Calculated properties

According to HSE06, Ni2MoTe6 (No. 12) (remark: not the ground state; doubtful: the cells may differ in a second way, such as a distortion that only some of them made, so their differences needn't come from the stated change) has a magnetic moment of 0.3 μB per atom.
According to r²SCAN, Pb3TeO4I2 (No. 38) has a calculated least direct gap of 2.53 eV and a calculated band gap with spin-orbit coupling of 1.72 eV.
At the r²SCAN level, the Mössbauer signal from 99Ru nuclei in Y10Mg3Ru (No. 194) shows an isomer shift against Ru metal (Ru) of 0.30 mm/s.
According to r²SCAN with spin–orbit coupling, Sr6TiO8 (No. 225) has a r2SCAN gap with the coupling of 3.73 eV.
At the the study of a defect (r²SCAN+rVV10, against HSE06's band edges) level, H at an interstitial site in Zn3BeTe4 (No. 121) shows a defect's formation energy in mid-gap, under the growth that favours it of 1.69 eV.
At the the study of adsorption in HSE06 (starting from r²SCAN's structures) level, a MgNi6Si4(20-21) slab (No. 187) shows an adsorption energy of CO by HSE06 of -1.736 eV.
According to r²SCAN+rVV10 shifted to the HSE06 gap, Pb(NH3)2F2 (No. 12) has an onset of direct absorption at 1 per μm of 4.79 eV, a calculated onset above band gap of 0.48 eV, an onset of direct absorption at 10 per μm of 5.39 eV, a direct absorption at 589 nm of 0.00 per μm and an efficiency of an ideal solar cell 0.5 μm thick by direct absorption of 0.0 %.
At the r²SCAN+rVV10 with HSE06 band edges level, ZnS (0001)A [P63mc] [4H polytype] grown on MgTe (10-10) [P63mc] shows a valence offset (film less substrate) of -0.667 eV and a conduction offset (film less substrate) of -0.338 eV.
According to r²SCAN+rVV10, AgSeCl5 (No. 15) has an electrons per atom (filled shells, Ag 4d) of 9.8, a band centre from the valence band top (filled shells, Ag 4d) of -2.25 eV, an electrons per atom (filled shells, Se 4p) of 3.0, an electrons per atom (filled shells, Cl 3p) of 5.3 and a band centre from the valence band top (filled shells, Cl 3p) of -2.88 eV.
At the PBEsol+DMFT level, ScNiF6 (No. 148) (at 6 GPa) shows a largest lasting moment of a d shell in the paramagnet of 2.803 μB and a largest instantaneous moment of a d shell of 2.833 μB.
According to HSE06, LiYGe (F-43m) has a calculated band gap of 1.1 eV.
At the r²SCAN level, YCuMg14O16 (No. 123) shows a volume of 10 Å³ per atom.
At the r²SCAN level, Sr4IrO6 (No. 167) shows a density of 6.51 g/cm³, an energy above competing phases of -23 meV/atom and a cohesive energy of 5.34 eV/atom.
At the rVV10 level, H4GeNCl3 (No. 146) (at 2 GPa) shows a volume of 16 Å³ per atom.
According to r²SCAN, Cu2Mg2O3 (No. 6) has a formation energy of -1.9 eV per atom.
According to r²SCAN+rVV10, a GaAs (110) [F-43m]/Ba3MgNb2O9 (11-20) [P-3m1] junction has a work of separation of 0.955 J/m², a shortest distance across of 1.95 Å and an interface dipole of 1.63 eV.
According to r²SCAN+U, Na2CrH2F8 (No. 12) has a volume of 11 Å³ per atom.
According to r²SCAN, VMoO5 (No. 8) has a mean field temperature of 159 K, a Curie Weiss temperature of -120 K, a magnon bandwidth of 113 meV and a fastest magnon speed of 57 km/s.
According to PBEsol, Pt9AuSn2 (No. 123) (+1% biaxial strain in the (001) plane) has a volume of 16 Å³ per atom.
According to r²SCAN+U, LiTlNpI6 (No. 163) has a mean Bader charge (Li) of 0.91 e, a mean Bader charge (Tl) of 0.65 e, a mean Bader charge (Np) of 1.95 e and a mean Bader charge (I) of -0.59 e.
At the r²SCAN with spin–orbit coupling level, AsSeI (No. 14) shows a undoped Seebeck coefficient (best conducting, 900 K) of -525 μV/K and a undoped Seebeck coefficient (third, 900 K) of -322 μV/K.
At the r²SCAN+U+rVV10 level, Na3Tl3VI8 (No. 166) shows a volume of 38 Å³ per atom.
According to PBEsol, CuAsSe4 (No. 109) has a formation energy of 0.2 eV per atom.
At the r²SCAN level, La3AlO6 (No. 36) shows an electron effective mass of 2.80 electron masses.
According to r²SCAN+U and HSE06, Ba2MnGe2O7 (No. 113) (remark: signs depend on the cell's orientation) has a piezoelectric strain coefficient (d14) of 2.8 pC/N and a piezoelectric strain coefficient (d36) of -2.1 pC/N.
At the r²SCAN+rVV10 level, Fr3HI2 (No. 164) shows an electron mass (in the ab plane) of 0.46 m_e and an electron mass (along c) of 0.49 m_e.
At the HSE06 with spin–orbit coupling level, negative charge carriers (e⁻) in Ag2Te (No. 19) shows a Seebeck coefficient at 300 K (doping 1e+18 per cm³) of 2 μV/K, a Seebeck coefficient at 300 K (doping 1e+19 per cm³) of -22 μV/K and a Seebeck coefficient at 300 K (doping 1e+20 per cm³) of -21 μV/K.
At the r²SCAN level, Y6Cu2Ga (No. 71) shows a volume of 26 Å³ per atom.
According to HSE12, HfRh2Zn (Immm) has a density of states within about 0.4 eV of the Fermi level of 0.137 states/eV per atom.
According to LDA, Pb2TeBr2 (No. 166) (on the lattice of Pb2SeBr2) has a lowest optical phonon at the zone centre (negative if imaginary) of 52.24 cm⁻¹.
According to HSE06, a Nb vacancy in Nb9VO25 (No. 82) (site 8g at 0.12 0.68 0.99) (remark: By its imaginary polar vibration the perfect crystal would distort at 0 K, and these numbers are for the undistorted form) has a transition level above valence band (+2/-1) of 1.46 eV, a transition level below conduction band (+2/-1) of 2.05 eV, a transition level above valence band (-1/-5) of 2.18 eV and a transition level below conduction band (-1/-5) of 1.33 eV.
At the r²SCAN level, CdZn4Se4S (No. 44) shows a band edge's slope at 300 K (conduction edge at a fixed lattice) of -0.19 meV/K, a band edge's zero point shift (conduction edge at a fixed lattice) of -28 meV and a band edge's shift at 300 K (conduction edge at a fixed lattice) of -73 meV.